At the r2SCAN+rVV10 level, GaS<sub>2</sub>Te<sub>3</sub>Y<sub>6</sub> (space group C2/m, monoclinic) shows an Im ε<sub>inter</sub> at ħω = 3 eV of 6.3 and an Im ε<sub>inter</sub> at ħω = 5 eV of 7.7. At the r²SCAN level, tetragonal Ag2NdSi2 (space group I4/mmm, tetragonal) shows an Im ε<sub>inter</sub> at ħω = 0.5 eV of 23, an Im ε<sub>inter</sub> at ħω = 0.75 eV of 30, an Im ε<sub>inter</sub> at ħω = 1 eV of 25, an Im ε<sub>inter</sub> at ħω = 1.25 eV of 21, an Im ε<sub>inter</sub> at ħω = 1.5 eV of 21 and an Im ε<sub>inter</sub> at ħω = 2 eV of 14.